Compound, Space group, Case, Theory, Remark, Result
ordered InSe0.75S0.25, P63mc, conduction-band electrons, HSE06+SOC, -, Seebeck coefficient S at T = 600 K and doping concentration 1e+18 cm⁻³ -343 μV/K; Seebeck coefficient S at T = 600 K and doping concentration 1e+19 cm⁻³ -158 μV/K; Seebeck coefficient S at T = 600 K and doping concentration 1e+20 cm⁻³ -48 μV/K
Sr2WO5 (001) surface, Pnma, "Sr termination above O, from the bulk band edges", HSE06, -, E_vac − E_CBM 0.72 eV
La2Mo4O15, P21/c, "+1% biaxial strain parallel to (001), zero out-of-plane strain", PBEsol, without LO-TO splitting, highest Γ-point phonon frequency 982 cm-1
gallium(II) oxide, Pnnm, -, r2SCAN, -, shear elastic modulus 36 GPa; Young modulus 75 GPa
Zr3CoZn, C2/m, -, r2SCAN, -, Bader partial charge averaged over Zr sites 1.03 e; Bader partial charge averaged over Co sites -1.83 e; Bader partial charge averaged over Zn sites -1.26 e
SnNbMoO6, P42nm, -, r2SCAN+U, -, upper limit of the phonon spectrum 786 cm-1; arithmetic mean of the phonon frequencies 374 cm-1; Debye temperature from the mean lattice vibrational frequency 717 K; largest phonon band gap 21 cm-1; zero-point energy correction 69.5 meV atom⁻¹; specific isochoric heat capacity cv at T = 298 K 0.418 J g⁻¹ K⁻¹
UOCl, R-3m, -, r2SCAN+rVV10, -, first-neighbor distance r(U–O) 2.31 Å; first-neighbor distance r(U–Cl) 2.91 Å
Nb3Te4, P63/m, T/K = 600, r2SCAN+rVV10, -, median heat-carrier MFP 18 nm; κ-weighted median phonon speed 2.0 km/s; median heat-carrier lifetime 9.0 ps
Ba5Ga5Al, P-6m2, -, PET-OMAD-S (machine-learned potential), -, isotropic shear modulus μ (Hill approximation) 17.36 GPa; VRH Young's modulus 43.02 GPa; C11 48.73 GPa; C12 8.76 GPa; C13 18.04 GPa; C33 65.87 GPa
LaMgBi3, Pbcm, -, r2SCAN+rVV10, -, calculated band gap Eg 0.00 eV
MgCoIn4, I4/mcm, -, r2SCAN, -, maximum spin moment within an atomic sphere 1.23 Bohr magnetons
Na2Mg2WO6, C2/m, -, r2SCAN, -, sodium electric field gradient (Vzz) -0.93 ×10²¹ V/m²; asymmetry parameter η of the Na EFG tensor 0.40; magnitude of the Na quadrupole coupling constant 2.35 MHz; highest Na NQR frequency 1.21 MHz; magnesium electric field gradient (Vzz) 0.91 ×10²¹ V/m²; asymmetry parameter η of the Mg EFG tensor 0.23
Zr2TiTe6, P-3m1, -, HSE06+D3(BJ), -, calculated band gap Eg 0.00 eV
ordered Sr0.05Ca0.95 (100) surface, P4/mmm, SrCa9 termination above 10 Ca, r2SCAN, -, WF 2.75 eV
CoMn2O5, Cmcm, -, r2SCAN+U, -, enthalpy of formation -1.51 eV atom⁻¹
ordered La3SbTe0.5S1.5, C2/m, -, r2SCAN+rVV10, -, N(EF) including spin-orbit coupling 0.42 per eV per atom
Ca2Ir3Al9, Cmcm, -, r2SCAN, -, 44 component of the elastic stiffness tensor in Voigt notation 73.8 GPa; 55 component of the elastic stiffness tensor in Voigt notation 70.3 GPa; 66 component of the elastic stiffness tensor in Voigt notation 72.2 GPa
Mg2SiTe3Se, Cm, -, HLE16, doubtful, mh* (harmonic average over directions) 1.263 m_0
Na2Pd3Sn5, Pnma, gap: HSE06, "Meep, on r2SCAN", -, reticle-induced offset in best focus between two pitches 12.8 nm; image contrast of the mask's dense lines 93.6 %
Cs(NH3)2Cl, C2/c, -, r2SCAN+rVV10, -, first-neighbor distance r(N–H) 1.02 Å; first-neighbor distance r(H–Cl) 2.47 Å; first-neighbor distance r(Cs–N) 3.28 Å
NbSe5, Cmcm, -, r2SCAN+rVV10, -, energy of exfoliation 17.3 meV/Å^2; exfoliation energy E_exf 63 meV atom⁻¹; monolayer DOS at EF 0.24 per eV per atom; work function W of the 2D sheet 4.45 eV; layer height h from lowest to highest nucleus 4.77 Å
CeAsS (100) surface, Pnma, -, r2SCAN+rVV10, -, WF 4.60 eV
RbMnOsO6, P312, -, HSE06, -, calculated band gap Eg 1.78 eV
CaCr(PO4)2 (11-2) surface, C2/m, "O termination above O, from the bulk band edges", r2SCAN, -, surface ionisation energy 7.62 eV